First-principles data

Crystal & Symmetry & Method & Result \\
\hline
ScCuSi & No. 51 & DFT-r2SCAN & volume of the conventional unit cell (6 atoms) 96.96 Å³ \\
Au$_2$AgSn & No. 160 & DFT-PBEsol & volume of the conventional unit cell (hexagonal axes, 12 atoms) 246.8 Å³; volume per atom 20.57 Å³ \\
YZn4Ge2 & P42/mnm & DFT-r2SCAN & volume of the conventional unit cell 243.0 Å³; number of formula units Z 2; volume per atom 17.36 Å³ \\
Hg3As2Cl2 & P-1 & HSE06+D3 & volume of the conventional unit cell (7 atoms) 207.6 Å³ \\
Sc$_3$O$_3$N & No. 11 & DFT-r2SCAN & volume of the conventional unit cell (Z = 2) 160.7 Å³; volume per atom 11.48 Å³ \\
Hf$_3$Ru$_2$Ir & No. 123 & SevenNet-l3i5 (machine-learned potential) & volume of the conventional unit cell (6 atoms) 103.8 Å³ \\
RbTi5O8 & Cm & DFT-r2SCAN & volume of the conventional unit cell 704.5 Å³; number of formula units Z 4 \\
AlNbO$_4$ & No. 115 & DFT (LDA) & volume of the conventional unit cell (6 atoms) 56.97 Å³; volume per atom 9.495 Å³ \\
Rh5AgZn6 & Immm & DFT-r2SCAN & volume of the conventional unit cell 325.7 Å³; number of formula units Z 2; volume per atom 13.57 Å³ \\
GaAl$_2$BSb$_4$ & No. 6 & MACE-MPA-0+D3(BJ) (machine-learned potential) & volume of the conventional unit cell (Z = 1) 207.9 Å³ \\
InGa$_3$Se$_4$ & No. 160 & r2SCAN+D3(BJ) & volume of the conventional unit cell (hexagonal axes) 618.3 Å³; number of formula units Z 3 \\
TaNi & No. 129 & DFT-PBEsol & volume of the conventional unit cell 56.29 Å³; number of atoms in the cell 4 \\
RuFeCoSi & F-43m & DFT-PBEsol & volume of the conventional unit cell (16 atoms) 186.3 Å³; volume per atom 11.64 Å³ \\
NiCuSn & P3m1 & WC & volume of the conventional unit cell (6 atoms) 97.24 Å³ \\
Y8Zn2S & C2/m & DFT-r2SCAN & volume of the conventional unit cell (Z = 2) 617.1 Å³ \\
Mg$_2$Ge$_2$As$_3$P & No. 5 & PET-OMAD-S (machine-learned potential) & volume of the conventional unit cell 382.6 Å³; number of formula units Z 2 \\
HCrO$_2$ & No. 63 & DFT-r2SCAN & volume of the conventional unit cell 134.6 Å³; number of formula units Z 4; volume per atom 8.415 Å³ \\
CoO2 & R-3m & r2SCAN+D3(BJ) & volume of the conventional unit cell (hexagonal axes) 88.06 Å³; number of formula units Z 3 \\
ordered InP$_{0.25}$As$_{0.75}$ & No. 215 & optB88-vdW & volume of the conventional unit cell (8 atoms) 233.4 Å³; volume per atom 29.17 Å³ \\
CuC$_6$ & No. 191 & CHGNet 0.3.0 (machine-learned potential) & volume of the conventional unit cell (Z = 1) 63.90 Å³; volume per atom 9.129 Å³ \\
CdSe & No. 166 & HSE06+D3 & volume of the conventional unit cell (hexagonal axes, 12 atoms) 334.5 Å³; volume per atom 27.88 Å³ \\
TiTaTc & No. 107 & DFT-r2SCAN & volume of the conventional unit cell 96.12 Å³; number of formula units Z 2 \\
Cd$_4$S$_3$Se & No. 8 & DFT-PBE & volume of the conventional unit cell 428.5 Å³; number of formula units Z 2 \\
wurtzite CdS & - & r2SCAN+D3(BJ)-ATM & volume of the conventional unit cell (Z = 2) 100.4 Å³ \\